formula & space group & functional & result \\
\hline
TbAuGe & No. 186 & r2SCAN meta-GGA & D(E$_F$) with spin-orbit interaction 0.13 per eV per atom \\
RbCuInCl$_6$ & No. 5 & r2SCAN+rVV10 & net magnetic moment μ 0.1 Bohr magnetons per atom \\
C$_{30}$H$_8$F$_{10}$N$_4$ & No. 2 & r2SCAN+rVV10 shifted to the HSE06 gap & zero-frequency electronic refractive index 2.11; electronic dielectric constant 4.44; refractive index n (λ = 589 nm) 2.68; long-wavelength refractive-index anisotropy 0.737; double refraction for 589 nm light 1.845; lowest photon energy with direct absorption coefficient α$_{dir}$ ≥ 1 μm⁻¹ 1.81 eV \\
Ni3Mn(PO4)4 & Pm & r2SCAN+U & plasma frequency 0.58 eV; root-mean-square Fermi velocity 1.39 ×10⁵ m/s; product of electrical resistivity ρ and carrier mean free path λ 216 ×10⁻¹⁶ Ω m²; ω$_p$,min 0.44 eV; Drude plasma energy (maximum over directions) 0.72 eV; figure of merit ρλ along the optimal transport axis 153 ×10⁻¹⁶ Ω m² \\